Computed values

According to LDA, trigonal Ba3HfZr2O9 (P-3m1) has a conventional cell volume (Z = 1) of 213.2 Å³. At the LDA level, wurtzite zinc monosulfide (P6_3mc) shows a conventional cell volume of 74.85 Å³ and a number of atoms in the cell of 4. At the GFN1-xTB (tight binding) level, rhombohedral ordered Si0.5Sn0.5 (R-3m) shows a conventional cell volume (hexagonal axes) of 317.8 Å³, a number of atoms in the cell of 12 and a volume per atom of 26.48 Å³. At the r2SCAN+rVV10 level, hexagonal MnTa3S6 (P6_322) shows a conventional cell volume (20 atoms) of 360.0 Å³ and a volume per atom of 18.00 Å³.